Crystal; Space group; Functional; Remark; Result
TcNi2B2; Pnnm; r2SCAN meta-GGA; the magnetic order is undecided; total magnetic moment 0.2 μB/formula unit
BeGa2Te2; P-4m2; r2SCAN+rVV10; -; net moment 0.00 μB/formula unit
AuSbSe; Pca21; r2SCAN+D4; -; total magnetic moment per formula unit 0.00 μB
Ca10Cr4O17(PO4)2; P1; r2SCAN+U; the magnetic order is undecided; net magnetic moment 4.00 μB per formula unit
Mn2PdGe; P4/mmm; r2SCAN meta-GGA; other calculations of this phase find no net moment; net moment per formula unit 8.10 μB
Zn2GeSiP4; I-4; HSE06 hybrid DFT; -; net moment per formula unit 0.00 μB
NiS2O6F2; R-3; r2SCAN+U+rVV10; the magnetic order is undecided; magnetic moment per formula unit 2.00 μB
BaHfSe3; Pnma; r2SCAN+rVV10; -; magnetic moment 0.00 μB per formula unit
HfTaAlC; P-6m2; DFT-LDA; -; total spin moment per formula unit 0.00 μB
LiTi2Cl6; P-1; r2SCAN+U+rVV10; the magnetic order is undecided; net magnetic moment 3.00 μB per formula unit
Lu3ScTi2Co6; Cm; DFT (PBEsol); another spin order may be lower; net magnetic moment 1.96 μB per formula unit
FeB-type HfSi; -; r2SCAN meta-GGA; -; net moment per formula unit 0.00 μB
WGe2; I4/mmm; r2SCAN meta-GGA; -; magnetic moment 0.00 μB/formula unit
Mg3RuI8; R-3m; HSE06+D3; -; total magnetic moment per formula unit 0.00 μB
TlRuF5; C2/c; r2SCAN meta-GGA; -; total spin moment per formula unit 0.00 μB
AsO2Cl3; Pc; r2SCAN+D4; -; magnetic moment 0.00 μB/formula unit